Simulation summary

According to r2SCAN, CdSiN₂ in No. 33 has an energy above hull of 17 meV/atom, a cohesive energy of 4.56 eV/atom and a density of 5.90 g/cm³.

At the r2SCAN level, CsCu2F5 in P21/c shows an energy above hull of 0.0 meV/atom, a cohesive energy of 3.78 eV/atom and a density of 4.79 g/cm³.

According to r2SCAN, Rb₂HPO₃ in No. 62 has an energy above hull of 0.0 meV/atom, a cohesive energy of 4.27 eV/atom and a density of 3.30 g/cm³.

At the r²SCAN+rVV10 level, C₁₂H₁₇OP in No. 4 shows an energy above hull of 91 meV/atom, a cohesive energy of 4.66 eV/atom and a density of 1.30 g/cm³.